Simulation summary

Q: What does DFT (PBEsol) give for RuCuIr2 (Fm-3m)?
A: The unit cell volume (16 atoms) is 217.0 Å³.

Task: estimate the PET-OMat-S (machine-learned potential) result for the Ti-Rh-Mn-Fe compound Ti₃Rh₆MnFe₂ (C2/m, #12) (remark: not the ground state).
Answer: cell volume (Z = 2) 336.4 Å³

Q: What does HSE12s give for Ti2PdAu (Fm-3m)?
A: The unit-cell volume (16 atoms) is 261.9 Å³ and the volume per atom is 16.37 Å³.

Q: What does r2SCAN meta-GGA give for copper magnesium indium telluride (CuMgInTe₃) (C222₁, #20)?
A: The unit cell volume is 755.0 Å³ and the number of atoms in the cell is 24.

Task: estimate the rVV10 result for C₄₂F₂₈ (P1̄, #2).
Answer: volume of the unit cell 844.7 Å³, number of atoms in the cell 70 and volume per atom 12.07 Å³

Q: What does r2SCAN meta-GGA give for the Ta-W-Re-Ru compound Ta₃W₅ReRu (P4mm, #99)?
A: The cell volume V (Z = 1) is 161.1 Å³.

Q: What does revTPSS give for Bi₃(TeO₆)(BO₃) (P6₃, #173)?
A: The unit-cell volume (Z = 2) is 393.1 Å³.

Task: estimate the r2SCAN meta-GGA result for the La-Au-Zn compound LaAu₃Zn₂ (Cmcm, #63).
Answer: cell volume (24 atoms) 485.5 Å³

Q: What does r2SCAN meta-GGA give for RbNa2H2F (I4/mmm)?
A: The volume of the unit cell (12 atoms) is 216.7 Å³.

Task: estimate the WC result for HgPbSe (P4/nmm).
Answer: cell volume (6 atoms) 164.2 Å³

Q: What does r2SCAN meta-GGA give for the Ti-Al-Sn compound Ti₆AlSn (P4/mmm, #123)?
A: The cell volume V (8 atoms) is 137.5 Å³.

Task: estimate the r2SCAN+rVV10 result for ordered MoSe₀.₅S₁.₅ (P3m1, #156).
Answer: cell volume V 112.0 Å³ and number of atoms in the cell 6

Q: What does DFT (PBE) give for cubic perovskite CaHfO3 (Pm-3m)?
A: The unit cell volume is 68.98 Å³, the number of formula units Z is 1 and the volume per atom is 13.80 Å³.

Q: What does MACE-MPA-0 (machine-learned potential) give for MgCd3SeSTe2 (Cm)?
A: The cell volume V is 501.8 Å³, the number of formula units Z is 2 and the volume per atom is 31.36 Å³.

Task: estimate the r2SCAN meta-GGA result for CaSe (calcium selenide) (P6₃/mmc, #194).
Answer: unit-cell volume 210.7 Å³ and number of atoms in the cell 8

Q: What does r2SCAN meta-GGA give for SiB₄O₈ (C2, #5)?
A: The cell volume V is 235.3 Å³ and the number of formula units Z is 2.

Task: estimate the PET-OMAD-S (machine-learned potential) result for SnPtS₃Se (C2/m, #12).
Answer: conventional cell volume (Z = 4) 539.8 Å³

Q: What does HSE06 hybrid DFT give for CrP₂O₆ (C2/c, #15)?
A: The volume of the conventional unit cell is 435.2 Å³ and the number of atoms in the cell is 36.

Q: What does DFT (PBEsol) give for the Lu-Cu-Au compound LuCu₄Au (F4̄3m, #216)?
A: The unit cell volume (Z = 4) is 336.8 Å³.

Task: estimate the DFT (PBE) result for chalcopyrite MgSiP2 (I-42d).
Answer: cell volume V 338.5 Å³ and number of formula units Z 4

Q: What does MACE-MPA-0 (a learned potential that was trained on PBE), at its own relaxed structure and not DFT's give for AlB2-type manganese diboride (P6/mmm, #191)?
A: The conventional cell volume is 21.42 Å³ and the number of atoms in the cell is 3.

Task: estimate the HSE06 hybrid DFT result for ruthenium gallium phosphide (Ru₆Ga₅P) (Immm, #71).
Answer: unit-cell volume (Z = 2) 315.0 Å³

Q: What does PET-OMAD-S (machine-learned potential) give for lithium indium cobalt oxide (Li₃In₂CoO₆) (C2/m, #12)?
A: The volume of the conventional unit cell (24 atoms) is 239.2 Å³ and the volume per atom is 9.968 Å³.

Q: What does PET-OMat-S (machine-learned potential) give for InGa2 (I41/amd) (remark: doubtful)?
A: The unit cell volume is 269.3 Å³ and the number of atoms in the cell is 12.